compound  symmetry  system  method  remark  result  observed
Sr2ZnNpO6  C2/m  -  r²SCAN  -  magnetic moment 0.0 μB/atom  -
yttrium chromium sulfide Y2Cr2S5  P-1, #2  -  r²SCAN+rVV10  -  volume 20 Å³/atom  -
mercury cadmium zinc selenide HgCdZn6Se8  P-42m, #111  -  PBEsol  -  lowest optical phonon at the zone centre (negative if imaginary) 35.93 cm⁻¹  -
indium telluride InTe  R-3m, #166  vacant Te site, in the growth that favours it most  r²SCAN+rVV10 with HSE06 band edges  -  formation energy with Fermi level at valence band top (charge 0) 1.48 eV; formation energy with Fermi level at valence band top (charge -1) 1.96 eV; formation energy with Fermi level at valence band top (charge -2) 2.59 eV; formation energy with Fermi level at valence band top (charge -3) 4.17 eV  -
Mo-Pd compound MoPd12  Im-3, #204  -  PBEsol  without LO-TO splitting  highest zone-center phonon 231 cm-1  -
gillardite (Cu3Ni(OH)6Cl2)  -  -  r²SCAN+U  -  volume 10 Å³/atom  -
CaGeTe2  Pm, #6  -  r²SCAN+rVV10  -  volume 31 Å³/atom  -
Cr-Al compound Cr3Al  Pm-3n, #223  -  PBEsol  -  formation energy -0.1 eV/atom  -
Y-Zr-Rh compound YZr4Rh5  P4/mmm, #123  -  r²SCAN  -  states at the Fermi level per eV per atom of its element (Y 4d) 0.59; states at the Fermi level per eV per atom of its element (Zr 4d) 0.70; states at the Fermi level per eV per atom of its element (Rh 4d) 0.55  -
barium antimonide BaSb  P-62m, #189  p-type carriers  HSE06 with spin–orbit coupling  -  highest power factor over relaxation time (300 K) 3.0 ×10¹⁰ W/(m K² s); highest power factor over relaxation time (600 K) 7.5 ×10¹⁰ W/(m K² s); highest power factor over relaxation time (900 K) 12 ×10¹⁰ W/(m K² s)  -
PtSeS  P3m1, #156  n-type conduction  r²SCAN with spin–orbit coupling  The undoped crystal's own electrons and holes change the coefficient by 10 μV/K or more up to 10¹⁸ per cm³ at 300 K, up to 10¹⁹ at 600 K and up to 10²⁰ at 900 K, and the second set's often at heavier doping and lower temperature too. Those values hang on the gap, and on giving electrons and holes the same relaxation time. r2SCAN usually makes a gap too narrow. HSE06 gives these bands a gap of 0.58 eV  Seebeck coefficient at 600 K (doping 1e+18 per cm³) -170 μV/K; Seebeck coefficient at 600 K (doping 1e+19 per cm³) -313 μV/K; Seebeck coefficient at 600 K (doping 1e+20 per cm³) -288 μV/K; Seebeck coefficient at 600 K (doping 1e+21 per cm³) -145 μV/K  -
barium yttrium iron oxide Ba2YFeO5  P2_1/c, #14  at 300 K  r²SCAN+U  -  lattice thermal conductivity within one 100 nm grain (a) 1.5 W/(m K); lattice thermal conductivity within one 100 nm grain (b) 1.6 W/(m K); lattice thermal conductivity within one 100 nm grain (c) 1.3 W/(m K)  -
CuAgZnSiSTe3  P1  +1.6% biaxial strain in the (001) plane  PBEsol  -  energy relative to the unstrained cell 2.315 meV/atom; mean in-plane stress, positive in tension 0.914 GPa  -
lithium niobium oxide Li3NbO4  C2/m, #12  -  r²SCAN  -  elastic constant (C46) 37.2 GPa  -
MgPtAuIn  P4mm  -  r²SCAN  -  field gradient Vzz (Mg) 0.49 ×10²¹ V/m²; field gradient's asymmetry (Mg) 0.00; quadrupole coupling size (Mg) 2.38 MHz; highest NQR line (Mg) 0.714 MHz; field gradient Vzz (In) -3.23 ×10²¹ V/m²; field gradient's asymmetry (In) 0.00  -
Hf-Au compound Hf3Au2  I4/mmm, #139  -  r²SCAN  -  states at Fermi level with spin-orbit coupling 1.12 per eV per atom  -
Cs2KTl3Cl6  C2/m  -  r²SCAN+rVV10 shifted to the HSE06 gap  -  refractive index at long wavelengths 1.83; electronic permittivity 3.35; refractive index at 589 nm 1.88; birefringence at long wavelengths 0.035; birefringence at 589 nm 0.038; Abbe number 26  -
Hf-Rh-Ir compound Hf2RhIr  Pmmn, #59  -  r²SCAN  -  electrons per atom (filled shells, Hf 5d) 2.9; band centre from the Fermi level (filled shells, Hf 5d) -3.30 eV; electrons per atom (filled shells, Rh 4d) 8.3; band centre from the Fermi level (filled shells, Rh 4d) -3.18 eV; electrons per atom (filled shells, Ir 5d) 7.9; band centre from the Fermi level (filled shells, Ir 5d) -3.60 eV  -
nevskite (BiSe)  P-3m1  electrons  r²SCAN with spin–orbit coupling  The undoped crystal's own electrons and holes change the coefficient by 10 μV/K or more up to 10²⁰ per cm³ at 300 K, up to 10²⁰ at 600 K and up to 10²⁰ at 900 K, and the second set's often at heavier doping and lower temperature too. Those values hang on the overlap, and on giving electrons and holes the same relaxation time. r2SCAN can close a real gap. HSE06 gives these bands no gap  highest power factor over relaxation time (300 K) 5.9 ×10¹⁰ W/(m K² s)  -
wurtzite ZnS  P6_3mc, #186  -3% uniaxial strain along [1-100]  r²SCAN  -  lattice constant a 3.732 Å; lattice constant c 6.271 Å; density 4.189 g/cm³; mean distance to the nearest neighbour 2.316 Å; shortest distance from S to its first shell of neighbours 2.316 Å; longest distance from S to its first shell of neighbours 2.330 Å  unstrained ZnS (wurtzite 2H, P63mc): density = 4.09 g/cm³ (X-ray density); unstrained ZnS (wurtzite, P63mc): a = 3.811, c = 6.234 Å (artificial material, X-ray diffraction)
CuAu-ordered Ga2AsP  -  P on the Ga site  DD-RSH-CAM  -  transition level above valence band (+2/+1) 0.86 eV; transition level below conduction band (+2/+1) 1.05 eV; transition level above valence band (+1/0) 1.13 eV; transition level below conduction band (+1/0) 0.77 eV; transition level above valence band (0/-1) 1.78 eV; transition level below conduction band (0/-1) 0.12 eV  -
strontium zinc bismuth phosphide Sr2ZnBiP  P2_1/m, #11  -  r²SCAN with spin–orbit coupling  The undoped crystal's own electrons and holes change the coefficient by 10 μV/K or more up to 10¹⁸ per cm³ at 600 K and up to 10¹⁹ at 900 K, and the second set's often at heavier doping and lower temperature too. Those values hang on the gap, and on giving electrons and holes the same relaxation time. r2SCAN usually makes a gap too narrow  undoped Seebeck coefficient (third, 300 K) 217 μV/K; undoped Seebeck coefficient (third, 600 K) 124 μV/K; undoped Seebeck coefficient (third, 900 K) 90 μV/K  -
Fe-Pd compound FePd2  I4/mmm, #139  -  r²SCAN with spin–orbit coupling  -  magnetic anisotropy constant -1.28 MJ/m³; magnetic anisotropy energy -0.35 meV per magnetic atom; spin magnetisation 1.08 T  -
K2Os(NO)(NO2)2Cl3  P2_1/m, #11  -  HSE06  -  computed least direct gap 3.77 eV; computed band gap with spin-orbit coupling 3.60 eV; computed least direct gap with spin-orbit coupling 3.69 eV  -
Cs3Re4O4(PO4)3  P-43m  -  HSE06  -  computed band gap 1.4 eV  -
Y-Pd compound YPd  Cmcm, #63  -  PBEsol  -  volume 22 Å³/atom  -
calcium indium oxide CaIn2O4  Fd-3m, #227  gap: HSE06, wavelength: 589, thickness: 500  r²SCAN with independent particles and HSE06's gap, at 589 nm  -  refractive index at 589 nm, if that lies below the direct gap 1.92; birefringence at 589 nm, if that lies below the direct gap 0.000  -
amorphous In31Sn27Zn25W17 oxide  -  -  r²SCAN+rVV10  a learned potential made the glass  density 6.666 g/cm³; Young's modulus 101.422 GPa; mean coordination of the cations 5.419; mean bond length 2.053 Å; formation energy -1.854 eV/atom  -
Ca3SeO6  R-3, #148  -  r²SCAN  -  formation energy -2.3 eV/atom  -
lithium tantalum oxide Li7TaO6  R3, #146  -1.2% biaxial strain in the (0001) plane  PET-OMat-S+D3(BJ) (machine-learned potential)  -  volume 9 Å³/atom  -
AgBi2SbO6  R3, #146  -  r²SCAN shifted to the HSE06 gap with spin–orbit coupling  -  onset of direct absorption at 1 per μm 3.39 eV; computed onset above band gap 0.09 eV; onset of direct absorption at 10 per μm 3.50 eV; direct absorption at 589 nm 0.00 per μm; efficiency of an ideal solar cell 0.5 μm thick by direct absorption 1.7 %  -
Zn3Se2S  Cc, #9  H interstitial  r²SCAN with HSE06 band edges  -  transition level above valence band (+1/-1) 1.74 eV; transition level below conduction band (+1/-1) 0.93 eV  -